With DFT (r2SCAN), we obtain for TmFe2B2 (I4/mmm) a bare conduction-electron plasma energy E$_{p}$ of 4.26 eV, a minimum Drude plasma frequency over polarization directions of 3.97 eV, an energy of the lowest plasmon mode of 19.36 eV, a solar absorptance of an opaque sample of 44 %, a T$_{lum}$ (film thickness 10 nm) of 21 % and a width of the energy range where the principal components of Re ε differ in sign of 0.00 eV.

Calculations on tetragonal Pt$_{6}$PdSb (P4/mmm, no. 123) with DFT (r2SCAN) yield a bare conduction-electron plasma energy E$_{p}$ of 4.33 eV, a minimum Drude plasma frequency over polarization directions of 4.23 eV, an energy of the lowest plasmon mode of 23.76 eV, a plasmonic figure of merit −ε′/ε″ at 633 nm of 0.34, a solar absorptance of an opaque sample of 33 % and a T$_{lum}$ (film thickness 10 nm) of 17 %.

Calculations on SrCa3Zn4 (P4/mmm) with DFT (r2SCAN) yield a bare conduction-electron plasma energy E$_{p}$ of 5.39 eV, a minimum Drude plasma frequency over polarization directions of 5.26 eV, an energy of the lowest plasmon mode of 9.49 eV, a plasmonic figure of merit −ε′/ε″ at 633 nm of 0.22, a solar absorptance of an opaque sample of 30 % and a T$_{lum}$ (film thickness 10 nm) of 36 %.

With DFT (r2SCAN), we obtain for rhombohedral Au$_{2}$PdMg$_{4}$Li (R$\bar{3}$m, no. 166) a bare conduction-electron plasma energy E$_{p}$ of 6.07 eV, a minimum Drude plasma frequency over polarization directions of 5.26 eV, an energy of the lowest plasmon mode of 8.54 eV, a plasmonic figure of merit −ε′/ε″ at 633 nm of 1.9, a solar absorptance of an opaque sample of 23 % and a T$_{lum}$ (film thickness 10 nm) of 42 %.